First-principles data

We ran r2SCAN+D3(BJ) on Ca₃Si₅ (#189) and found that its unit-cell volume is 175.7 Å³ and its number of atoms in the cell is 8.

When wurtzite AlAs (P63mc) is calculated with PBEsol+D3(BJ), the cell volume V (4 atoms) is 89.40 Å³ and the volume per atom is 22.35 Å³.

When KInGe₂O₆ (#15) is calculated with r²SCAN, the unit cell volume (40 atoms) is 536.6 Å³.

When LaClBrI (#160) is calculated with BEEF-vdW, the cell volume V (hexagonal axes, 12 atoms) is 454.3 Å³.

We ran r²SCAN on LuHf₂ON₃ (#63) and found that its cell volume V (28 atoms) is 342.4 Å³.

We ran PBEsol on full-Heusler MnNi₂Al and found that its volume of the unit cell is 186.4 Å³, its number of formula units Z is 4 and its volume per atom is 11.65 Å³.

When rock salt CdO is calculated with PET-OMAD-S (machine-learned potential), the conventional cell volume is 103.7 Å³ and the number of atoms in the cell is 8.

When CH₃Cl (#36) is calculated with PET-OMat-S+D3(BJ) (machine-learned potential), the cell volume (20 atoms) is 240.1 Å³.

When TiSi₂O₆ (#5) is calculated with LDA, the conventional cell volume (18 atoms) is 228.6 Å³ and the volume per atom is 12.70 Å³.

We ran r²SCAN on In₃Ga₂P₂Bi₃ (#5) and found that its unit cell volume (20 atoms) is 605.3 Å³.

When Cs₃CoF₆ (#225) is calculated with SevenNet-l3i5+D3(BJ) (machine-learned potential) (remark: not the ground state), the cell volume (Z = 4) is 809.3 Å³.

When TaNbAs₂ (#7) is calculated with LDA, the conventional cell volume is 134.6 Å³ and the number of formula units Z is 2.

When NbZrTaO6 (P3m1) is calculated with PBE, the unit cell volume is 96.50 Å³ and the number of atoms in the cell is 9.

When Zr₄CdAlC₂ (#187) is calculated with PBE, the cell volume is 142.9 Å³, the number of atoms in the cell is 8 and the volume per atom is 17.86 Å³.

When SbBPAs (#160) is calculated with BEEF-vdW, the cell volume V (hexagonal axes, 12 atoms) is 232.1 Å³ and the volume per atom is 19.34 Å³.

When Rb₂CdHf₃O₈ (#160) is calculated with r²SCAN, the unit cell volume (hexagonal axes, 42 atoms) is 747.6 Å³ and the volume per atom is 17.80 Å³.